Computed values

r2SCAN meta-GGA gives Y2ScB2N3 in Cmmm a volume of the unit cell (Z = 2) of 187.4 Å³.
DFT (PBEsol) predicts that NaLiGa2Se4 in C222_1 has a unit cell volume of 814.8 Å³ and a number of formula units Z of 4.